[r2SCAN] HfZrMoCu (space group F-43m): modulus of rigidity = 59.7 GPa, E = 158 GPa, Poisson's ratio = 0.32, crystallographic density D_x = 10.1 g/cc, hydrostatic bulk modulus = 149 GPa, universal elastic anisotropy (A_U) = 0.11
[r2SCAN+U] PbNi2GeO6 (space group R3): hole effective mass in the ab plane = 6.6 m_0, effective mass of holes in the c direction = 11 m_0
[HSE06 with spin–orbit coupling] BaSrMgP2 (space group Cmc21): intrinsic Seebeck coefficient along the a axis at 900 K = -610 μV K⁻¹, S_b (undoped, 900 K) = -324 μV K⁻¹
[r2SCAN+U] NiSeO4 (space group Cmcm): net magnetic moment μ = 0.00 μB per atom